DFT results

At the r²SCAN level, monoclinic IrPt<sub>2</sub>Ga<sub>8</sub> in C2/m shows a Ga 4p orbital occupancy per atom of 2.0 and a DOS-weighted average of E − E<sub>F</sub> over occupied Ga 4p states of -4.32 eV.
According to r²SCAN, Ni3Rh2Se8 in C2/m has a Ni 3d orbital occupancy per atom of 8.6, a DOS-weighted average of E − E<sub>F</sub> over occupied Ni 3d states of -2.63 eV, a Rh 4d orbital occupancy per atom of 8.0, a DOS-weighted average of E − E<sub>F</sub> over occupied Rh 4d states of -2.93 eV, a Se 4p orbital occupancy per atom of 4.3 and a DOS-weighted average of E − E<sub>F</sub> over occupied Se 4p states of -3.80 eV.
At the r²SCAN level, orthorhombic K<sub>2</sub>Ir(NH<sub>3</sub>)Cl<sub>5</sub> in Pnma shows a H 1s orbital occupancy per atom of 0.4, a hydrogen 1s band centre (filled states only, valence band top at zero) of -8.05 eV, a Cl 3p orbital occupancy per atom of 5.5 and a chlorine 3p band centre (filled states only, valence band top at zero) of -2.92 eV.
At the r2SCAN+rVV10 level, TlMnNpSe3 in P21/m shows a Np 5f orbital occupancy per atom of 4.2, a neptunium 5f band centre (filled states only, valence band top at zero) of -0.66 eV, a Se 4p orbital occupancy per atom of 4.6 and a selenium 4p band centre (filled states only, valence band top at zero) of -3.07 eV.
According to r2SCAN+U, trigonal CoCrO<sub>4</sub>H<sub>2</sub> in P-3m1 has a H 1s orbital occupancy per atom of 0.3 and a hydrogen 1s band centre (filled states only, valence band top at zero) of -7.45 eV.
At the r2SCAN+U level, orthorhombic KPuIrO<sub>6</sub> in Imma shows a K 3p orbital occupancy per atom of 6.0, a DOS-weighted average of E − E<sub>F</sub> over occupied K 3p states of -13.40 eV, a Pu 6d orbital occupancy per atom of 1.5, a DOS-weighted average of E − E<sub>F</sub> over occupied Pu 6d states of -4.13 eV, a Pu 5f orbital occupancy per atom of 4.7 and a DOS-weighted average of E − E<sub>F</sub> over occupied Pu 5f states of -2.42 eV.
According to r²SCAN, orthorhombic CsEr<sub>2</sub>Cu<sub>3</sub>Se<sub>5</sub> in Cmcm has a Cs 5p orbital occupancy per atom of 6.0, a cesium 5p band centre (filled states only, valence band top at zero) of -8.65 eV, an Er 5d orbital occupancy per atom of 2.0, a Cu 3d orbital occupancy per atom of 9.8, a copper 3d band centre (filled states only, valence band top at zero) of -1.93 eV and a Se 4p orbital occupancy per atom of 4.8.
At the r²SCAN level, tetragonal CaZn<sub>2</sub>GaAl in I-4m2 shows an Al 3p orbital occupancy per atom of 2.8 and a DOS-weighted average of E − E<sub>F</sub> over occupied Al 3p states of -3.16 eV.
According to r²SCAN, orthorhombic BaHAsO<sub>4</sub>·H<sub>2</sub>O in Pbca has an As 4p orbital occupancy per atom of 1.2, an arsenic 4p band centre (filled states only, valence band top at zero) of -3.95 eV, an O 2p orbital occupancy per atom of 5.1 and an oxygen 2p band centre (filled states only, valence band top at zero) of -2.10 eV.
According to r²SCAN, FeNi2PtN in P4/mmm has a Fe 3d orbital occupancy per atom of 6.4, a DOS-weighted average of E − E<sub>F</sub> over occupied Fe 3d states of -3.78 eV, a Ni 3d orbital occupancy per atom of 8.7, a DOS-weighted average of E − E<sub>F</sub> over occupied Ni 3d states of -2.08 eV, a Pt 5d orbital occupancy per atom of 9.1 and a DOS-weighted average of E − E<sub>F</sub> over occupied Pt 5d states of -3.28 eV.
At the r²SCAN level, tetragonal SrMnRuP<sub>2</sub> in I-4m2 shows a Mn 3d orbital occupancy per atom of 5.8, a DOS-weighted average of E − E<sub>F</sub> over occupied Mn 3d states of -2.88 eV, a Ru 4d orbital occupancy per atom of 7.5, a DOS-weighted average of E − E<sub>F</sub> over occupied Ru 4d states of -3.12 eV, a P 3p orbital occupancy per atom of 4.0 and a DOS-weighted average of E − E<sub>F</sub> over occupied P 3p states of -4.18 eV.
At the r²SCAN level, rhombohedral RhCu<sub>8</sub>Zn<sub>6</sub> in R-3 shows a Rh 4d orbital occupancy per atom of 8.8, a DOS-weighted average of E − E<sub>F</sub> over occupied Rh 4d states of -2.46 eV, a Cu 3d orbital occupancy per atom of 9.8, a DOS-weighted average of E − E<sub>F</sub> over occupied Cu 3d states of -3.01 eV, a Zn 3d orbital occupancy per atom of 10 and a DOS-weighted average of E − E<sub>F</sub> over occupied Zn 3d states of -7.48 eV.
At the r²SCAN level, gupeiite (Fe<sub>3</sub>Si) shows a Fe 3d orbital occupancy per atom of 6.9, a DOS-weighted average of E − E<sub>F</sub> over occupied Fe 3d states of -2.49 eV, a Si 3p orbital occupancy per atom of 3.2 and a DOS-weighted average of E − E<sub>F</sub> over occupied Si 3p states of -4.74 eV.
According to r²SCAN, CePdIn in P-62m has a Ce 5d orbital occupancy per atom of 2.1, a DOS-weighted average of E − E<sub>F</sub> over occupied Ce 5d states of -2.18 eV, a Ce 4f orbital occupancy per atom of 1.2, a DOS-weighted average of E − E<sub>F</sub> over occupied Ce 4f states of -0.25 eV, a Pd 4d orbital occupancy per atom of 9.2 and a DOS-weighted average of E − E<sub>F</sub> over occupied Pd 4d states of -3.30 eV.
According to r2SCAN+rVV10, monoclinic La<sub>5</sub>Se<sub>6</sub> in C2/m has a La 5d orbital occupancy per atom of 2.0, a La 4f orbital occupancy per atom of 0.2, a DOS-weighted average of E − E<sub>F</sub> over occupied La 4f states of -2.74 eV, a Se 4p orbital occupancy per atom of 4.5 and a DOS-weighted average of E − E<sub>F</sub> over occupied Se 4p states of -3.89 eV.
At the r²SCAN level, tetragonal Ti<sub>5</sub>GaTe<sub>2</sub> in I4/mcm shows a Te 5s orbital occupancy per atom of 1.6, a DOS-weighted average of E − E<sub>F</sub> over occupied Te 5s states of -13.31 eV, a Te 5p orbital occupancy per atom of 4.3 and a DOS-weighted average of E − E<sub>F</sub> over occupied Te 5p states of -5.22 eV.